Computed values

crystal; symmetry; theory; result
CaAuZn2Ge; #107; MACE-MPA-0 (machine-learned potential); "volume of the conventional unit cell 198.7 Å³; number of atoms in the cell 10"
divanadium pentasulfide (V2S5); #139; GGA-PBEsol; "unit cell volume (14 atoms) 395.9 Å³; volume per atom 28.28 Å³"
Na2Li3B5O10; #14; r2SCAN meta-GGA; conventional cell volume (80 atoms) 775.2 Å³
Cd7ZnS8; P3m1; PET-OMat-S (machine-learned potential); "unit-cell volume 406.8 Å³; number of formula units Z 1"
wurtz-kesterite Ag2ZnSiS4; -; r2SCAN meta-GGA; "unit-cell volume 332.9 Å³; number of formula units Z 2; volume per atom 20.80 Å³"
Ga4N3Sb; #156; DFT-LDA; volume of the unit cell (Z = 1) 118.6 Å³
TaReTe4; P-6m2; rev-vdW-DF2; cell volume (Z = 1) 156.6 Å³
Tl2HgSiSe4; #121; r2SCAN meta-GGA; "unit cell volume 513.6 Å³; number of formula units Z 2; volume per atom 32.10 Å³"
Sn2GeTe6; #148; optPBE-vdW; volume of the unit cell (hexagonal axes, 27 atoms) 846.2 Å³
scheelite-type strontium tungsten oxide; -; PET-MAD-S 1.6 (machine-learned potential); "volume of the conventional unit cell (Z = 4) 351.2 Å³; volume per atom 14.63 Å³"
Sr2HfPbO6; #123; MACE-MPA-0+D3(BJ) (machine-learned potential); unit-cell volume (Z = 1) 146.3 Å³
Pd3TeSe3; Cm; SevenNet-0 (machine-learned potential); "cell volume V 289.3 Å³; number of atoms in the cell 14"
Cs3K3MnO4; P63mc; PBE+U; "unit cell volume (22 atoms) 517.9 Å³; volume per atom 23.54 Å³"
Li2Pd4BiAsO8; #99; SevenNet-0 (machine-learned potential); "cell volume 212.5 Å³; number of formula units Z 1"
Cd3PI2Br; #6; HSE06+D3; "conventional cell volume 230.9 Å³; number of formula units Z 1; volume per atom 32.99 Å³"
caesium lead iodide (CsPbI3); #63; r2SCAN+rVV10; "unit-cell volume 898.6 Å³; number of atoms in the cell 20; volume per atom 44.93 Å³"